Calculated properties

Q: What does r²SCAN give for CaZn11Ge (space group C2/m)?
A: The quadrupole coupling size (Ge) is 17.5 MHz and the highest NQR line (Ge) is 2.86 MHz.